Computed values

BaSr3Mg2As3P (Cm); r²SCAN; mass density: 3.982 g/cm^3; nearest-neighbor distance averaged over all atoms: 2.844 angstrom; lattice parameter a: 16.56 angstrom; unit-cell parameter b: 4.430 angstrom; cell parameter along the c axis: 8.011 angstrom; lattice angle β of the conventional cell: 91.16 degrees
BiAl2S4 (P4/nnc); r²SCAN; mass density: 3.75 g/cm^3; E_compound − E_competing phases: -41 meV atom⁻¹; crystal binding energy relative to isolated atoms: 4.07 eV per atom
GdCu3Fe4O12 (Im-3); r2SCAN+U; mass density: 6.30 g/cm^3; E_compound − E_competing phases: 35 meV atom⁻¹
Ca6Pt3Ge5P10 (P-1); r²SCAN; mass density: 4.91 g/cm^3; crystal binding energy relative to isolated atoms: 4.29 eV per atom
K3Mo2O7 (I4/mmm); r2SCAN+rVV10; mass density: 4.34 g/cm^3; E_compound − E_competing phases: 56 meV atom⁻¹; crystal binding energy relative to isolated atoms: 5.14 eV per atom; DOS(E_F): 0.32 per eV per atom
InTe2 (Pnnm); r2SCAN+rVV10; mass density: 5.70 g/cm^3; E_compound − E_competing phases: 61 meV atom⁻¹; crystal binding energy relative to isolated atoms: 2.85 eV per atom
Sc6RuIn2 (P-62m); r²SCAN; mass density: 4.90 g/cm^3
α-zinc pyrovanadate; r²SCAN; mass density: 3.95 g/cm^3; E_compound − E_competing phases: -20 meV atom⁻¹; crystal binding energy relative to isolated atoms: 5.15 eV per atom
SrPd2In (Pmma); r²SCAN; mass density: 7.551 g/cm^3; nearest-neighbor distance averaged over all atoms: 2.802 angstrom; lattice parameter a: 5.658 angstrom; unit-cell parameter b: 4.464 angstrom; cell parameter along the c axis: 7.232 angstrom; shortest interatomic distance involving Pd: 2.683 angstrom
Sr2SiS4 (P2_1/m); r²SCAN; mass density: 3.19 g/cm^3; E_compound − E_competing phases: -61 meV atom⁻¹; crystal binding energy relative to isolated atoms: 4.69 eV per atom; vs measured: density = 3.23 g/cm³ (monoclinic, X-ray density)
LiIr3 (Imm2); r²SCAN; mass density: 17.82 g/cm^3; E_compound − E_competing phases: -44 meV atom⁻¹; crystal binding energy relative to isolated atoms: 5.92 eV per atom; DOS(E_F): 0.66 per eV per atom
Mg3Ga2Al3 (P63/mmc); r²SCAN; mass density: 3.16 g/cm^3
amorphous Si0.79Ca0.21O1.05N0.49; r2SCAN+rVV10 (remark: a learned potential made the glass); ρ: 2.758 g/cm^3; elastic modulus: 110.429 GPa; average cation coordination: 4.465; mean bond length ⟨d⟩: 1.905 angstrom; energy of formation from the elements: -2.409 eV per atom
Th2Pt4InSn (P-3m1); r²SCAN; mass density: 14.23 g/cm^3; E_compound − E_competing phases: 34 meV atom⁻¹; crystal binding energy relative to isolated atoms: 6.10 eV per atom; DOS(E_F): 0.47 per eV per atom
BeHfTe (Cmcm); r2SCAN+rVV10; mass density: 8.72 g/cm^3; crystal binding energy relative to isolated atoms: 5.02 eV per atom; DOS(E_F): 0.211 per eV per atom
ordered Li3Sb0.5As0.5 (P4/mmm); GGA-PBEsol; mass density: 3.176 g/cm^3; nearest-neighbor distance averaged over all atoms: 2.702 angstrom; mean interatomic distance between antimony and its 8 nearest neighbouring atoms: 2.774 angstrom; mean interatomic distance between arsenic and its 8 nearest neighbouring atoms: 2.677 angstrom